- La2SnS5 [Pbam]: r2SCAN avg. Bader charge (La) 1.93 e, avg. Bader charge (Sn) 1.66 e, avg. Bader charge (S) -1.10 e
- Ti2MnCo9 [R3m]: r2SCAN + spin-orbit coupling spin contribution to the magnetization 1.23 T
- Sr3TeS2 [P-3m1]: r2SCAN and r2SCAN+rVV10 wavenumber of the highest-lying longitudinal polar phonon 267 cm⁻¹
- La3Rh2Si4 [C2/m]: r2SCAN (remark: metallic, and in good metals electrons carry most of the heat) bulk-to-shear modulus ratio 2.33, v_l 4.96 km s⁻¹, transverse elastic wave velocity v_t 2.59 km s⁻¹, average sound speed v_avg 2.90 km s⁻¹, θ_D 309 K, minimum lattice thermal conductivity 0.72 W/m-K
- ScGaO2Se [P4mm]: r2SCAN cell volume per atom 15.1 Å3/atom
- ordered Cs0.5Rb1.5OsO4 [P-3m1]: r2SCAN mean combined spin moment of each Os atom and the polarization it induces 2 μ_B
- Na3P11 [Pbcn]: r2SCAN ΔE_hull 0.0 meV per atom, energy of cohesion 3.21 eV per atom, density ρ 2.12 g/cm3
- Y3IrSn2 [Pnma]: r2SCAN μ_0M_s 0.016 T, spin polarization at the Fermi level 19 %